With DFT (r2SCAN), we obtain for orthorhombic zirconium rhodium germanide ZrRhGe (Pnma) a mean interband ε″ (800–2500 nm) of 25.
With r²SCAN+rVV10, we obtain for trigonal rubidium gallium protactinium bromide RbGaPaBr6 (P-31c) a magnitude of the Pa spin magnetic moment with spin-orbit coupling of 0.90 μ_B and a net μ_spin (SOC) of 0.93 μB per formula unit.
Calculations on tetragonal MnFeIr2Co2Ga2 (P-4m2) with DFT (r2SCAN) yield a ΔHf of -0.4 eV atom⁻¹.
With r²SCAN with spin–orbit coupling, we obtain for cubic strontium platinum germanide SrPtGe (P2_13) (remark: The undoped crystal's own electrons and holes change the coefficient by 10 μV/K or more up to 10²¹ per cm³ at 300 K, up to 10²¹ at 600 K and up to 10²¹ at 900 K, and the second set's often at heavier doping and lower temperature too. Those values hang on the overlap, and on giving electrons and holes the same relaxation time. HSE06 gives these bands no gap) an undoped Seebeck coefficient α at room temperature (scattering rate ∝ DOS) of 0 uV/K, an undoped Seebeck coefficient α at 600 K (scattering rate ∝ DOS) of 1 uV/K and an undoped Seebeck coefficient α at 900 K (scattering rate ∝ DOS) of 3 uV/K.
Calculations on L12 PtPd3 (-3% biaxial strain in the (001) plane) with EAM (force field) yield an average volume per atom of 14 Å³/atom.
With DFT (r2SCAN), we obtain for Y5GeS4 (I4/m) a ΔHf of -2.1 eV atom⁻¹.
Calculations on orthorhombic rubidium sodium zinc arsenide Rb2NaZnAs2 (Ibam) with r²SCAN+rVV10 yield an average volume per atom of 29 Å³/atom.
Calculations on monoclinic In5S5Cl (P2_1/m) with DFT (r2SCAN) yield an elastic modulus c44 of 26.5 GPa, an elastic modulus c55 of 15.8 GPa, an elastic modulus c66 of 18.4 GPa, an elastic modulus c15 of -2.1 GPa, an elastic modulus c25 of 0.2 GPa and an elastic modulus c35 of 6.8 GPa.
With HSE06 with spin–orbit coupling, we obtain for electron carriers in orthorhombic Sr4N2S (Cmcm) a thermoelectric power at room temperature and a carrier density of 1e+18 cm⁻³ of -343 uV/K, a thermoelectric power at room temperature and a carrier density of 1e+19 cm⁻³ of -160 uV/K and a thermoelectric power at room temperature and a carrier density of 1e+20 cm⁻³ of -48 uV/K.
With PET-OMAD-S (machine-learned potential), we obtain for Ca2Ir2In (Immm) a ΔHf of -0.4 eV atom⁻¹.
With r²SCAN+rVV10, we obtain for tetragonal Ba2Sr2P2O (I4/mmm) a net magnetization of 0.0 μ_B/atom.
With DFT (r2SCAN), we obtain for ScRuSn (I4/mmm) an absolute value of the nuclear quadrupole coupling constant of ruthenium of 52.4 MHz, a max. NQR freq. (Ru) of 15.5 MHz, an electric field gradient Vzz at Sn of -1.49 ×10²¹ V/m² and an asymmetry parameter η of the Sn EFG tensor of 0.00.